{"formula": "ScMgPt2Ga4", "sg": "Amm2, no. 38", "xc": "r²SCAN", "energy above hull (E_hull) [meV atom⁻¹]": 12, "cohesive energy of the solid [eV per atom]": 4.34, "N(E_F) [per eV per atom]": 0.34, "bare linear specific-heat coefficient γ_b [mJ/(mol K²)]": 6.40, "ρ [g/cm3]": 9.05, "SOC-corrected formation energy [eV per atom]": -0.776}
{"formula": "Sr3BiO6", "sg": "P21/c", "xc": "r²SCAN", "energy above hull (E_hull) [meV atom⁻¹]": 81, "cohesive energy of the solid [eV per atom]": 4.66, "N(E_F) [per eV per atom]": 0.38, "bare linear specific-heat coefficient γ_b [mJ/(mol K²)]": 9.0, "ρ [g/cm3]": 5.86, "SOC-corrected formation energy [eV per atom]": -2.143}
{"formula": "CaGdPd4In2", "sg": "P-6m2, no. 187", "xc": "r²SCAN", "energy above hull (E_hull) [meV atom⁻¹]": 12, "cohesive energy of the solid [eV per atom]": 4.19, "N(E_F) [per eV per atom]": 0.50, "bare linear specific-heat coefficient γ_b [mJ/(mol K²)]": 9.36, "ρ [g/cm3]": 8.60}
{"formula": "SrPdCuZn2", "sg": "Imm2, no. 44", "xc": "r²SCAN", "energy above hull (E_hull) [meV atom⁻¹]": 97, "cohesive energy of the solid [eV per atom]": 2.85, "N(E_F) [per eV per atom]": 0.44, "bare linear specific-heat coefficient γ_b [mJ/(mol K²)]": 5.15, "ρ [g/cm3]": 6.69}
{"formula": "Sr3Ag4Ga2", "sg": "C2/m, no. 12", "xc": "r²SCAN", "energy above hull (E_hull) [meV atom⁻¹]": 63, "cohesive energy of the solid [eV per atom]": 2.83, "N(E_F) [per eV per atom]": 0.56, "bare linear specific-heat coefficient γ_b [mJ/(mol K²)]": 11.79, "ρ [g/cm3]": 6.00}
{"formula": "Y2MgZr3N6", "sg": "C2/m, no. 12", "xc": "r²SCAN", "energy above hull (E_hull) [meV atom⁻¹]": 33, "cohesive energy of the solid [eV per atom]": 6.48, "N(E_F) [per eV per atom]": 0.20, "bare linear specific-heat coefficient γ_b [mJ/(mol K²)]": 5.6, "ρ [g/cm3]": 6.11}
{"formula": "GdSb", "sg": "Fm-3m", "xc": "r2SCAN+rVV10", "energy above hull (E_hull) [meV atom⁻¹]": 0.0, "cohesive energy of the solid [eV per atom]": 4.90, "N(E_F) [per eV per atom]": 0.12, "bare linear specific-heat coefficient γ_b [mJ/(mol K²)]": 0.54, "ρ [g/cm3]": 7.64, "SOC-corrected formation energy [eV per atom]": -1.361, "experimental value": "formation enthalpy -262 kJ/mol (300 K)"}
{"formula": "Zr5NiAs3", "sg": "P6_3/mcm, no. 193", "xc": "r²SCAN", "energy above hull (E_hull) [meV atom⁻¹]": 82, "cohesive energy of the solid [eV per atom]": 5.64, "N(E_F) [per eV per atom]": 0.67, "bare linear specific-heat coefficient γ_b [mJ/(mol K²)]": 14.22, "ρ [g/cm3]": 7.53}
{"formula": "HfZr3", "sg": "Pmmn", "xc": "r²SCAN", "energy above hull (E_hull) [meV atom⁻¹]": 33, "cohesive energy of the solid [eV per atom]": 5.85, "N(E_F) [per eV per atom]": 0.74, "bare linear specific-heat coefficient γ_b [mJ/(mol K²)]": 6.92, "ρ [g/cm3]": 8.09, "SOC-corrected formation energy [eV per atom]": 0.009}
{"formula": "MgCoRuGe", "sg": "F-43m, no. 216", "xc": "r²SCAN", "energy above hull (E_hull) [meV atom⁻¹]": 166, "cohesive energy of the solid [eV per atom]": 4.26, "N(E_F) [per eV per atom]": 0.28, "bare linear specific-heat coefficient γ_b [mJ/(mol K²)]": 2.68, "ρ [g/cm3]": 8.14}
{"formula": "Cs2ScPaTe4", "sg": "P2/m, no. 10", "xc": "r2SCAN+rVV10", "energy above hull (E_hull) [meV atom⁻¹]": 30, "cohesive energy of the solid [eV per atom]": 4.14, "N(E_F) [per eV per atom]": 0.33, "bare linear specific-heat coefficient γ_b [mJ/(mol K²)]": 6.24, "ρ [g/cm3]": 5.84, "SOC-corrected formation energy [eV per atom]": -1.298}
{"formula": "Sc2RuIr", "sg": "Fm-3m, no. 225", "xc": "r²SCAN", "energy above hull (E_hull) [meV atom⁻¹]": 0.0, "cohesive energy of the solid [eV per atom]": 6.26, "N(E_F) [per eV per atom]": 0.46, "bare linear specific-heat coefficient γ_b [mJ/(mol K²)]": 4.36, "ρ [g/cm3]": 9.71, "SOC-corrected formation energy [eV per atom]": -0.885}
{"formula": "In2Mo15Se19", "sg": "R-3c", "xc": "r²SCAN", "energy above hull (E_hull) [meV atom⁻¹]": 23, "cohesive energy of the solid [eV per atom]": 4.40, "N(E_F) [per eV per atom]": 0.51, "bare linear specific-heat coefficient γ_b [mJ/(mol K²)]": 43.6, "ρ [g/cm3]": 6.49, "experimental value": "density 6.59 g/cm³ (rhombohedral, directly measured density)"}
{"formula": "La6In2Sb", "sg": "P-62m, no. 189", "xc": "r²SCAN", "energy above hull (E_hull) [meV atom⁻¹]": 30, "cohesive energy of the solid [eV per atom]": 4.10, "N(E_F) [per eV per atom]": 0.82, "bare linear specific-heat coefficient γ_b [mJ/(mol K²)]": 17.37, "ρ [g/cm3]": 6.27, "SOC-corrected formation energy [eV per atom]": -0.665}
{"formula": "Ca6AgIn2", "sg": "P-3m1", "xc": "r²SCAN", "energy above hull (E_hull) [meV atom⁻¹]": 40, "cohesive energy of the solid [eV per atom]": 2.61, "N(E_F) [per eV per atom]": 0.17, "bare linear specific-heat coefficient γ_b [mJ/(mol K²)]": 3.69, "ρ [g/cm3]": 3.44}
{"formula": "ZrCoSi", "sg": "Cmcm, no. 63", "xc": "r²SCAN", "energy above hull (E_hull) [meV atom⁻¹]": 55, "cohesive energy of the solid [eV per atom]": 5.79, "N(E_F) [per eV per atom]": 0.37, "bare linear specific-heat coefficient γ_b [mJ/(mol K²)]": 2.64, "ρ [g/cm3]": 6.72}